Simulation summary

Calculations on the (100) facet of rubidium potassium palladium fluoride RbK2PdF5 in P4/mbm (terminated by K over 2 F, from the bulk band edges) with HSE06 yield an E_vac − E_VBM of 6.8 eV.

With r2SCAN, we obtain for the (100) surface of PdHfF6 in Fm-3m (ending in F over PdHfF4, from the bulk band edges) an E_vac − E_VBM of 8.6 eV.

Calculations on the (001) facet of lithium oxide Li2O in Pnma (terminated by Li over O, from the bulk band edges) with HSE06 yield an E_vac − E_VBM of 4.5 eV.

Calculations on the (010) facet of strontium niobium oxide SrNb2O6 in C2/m (terminated by SrNb2O6 over SrNb2O6, from the bulk band edges) with r2SCAN yield an E_vac − E_VBM of 7.0 eV.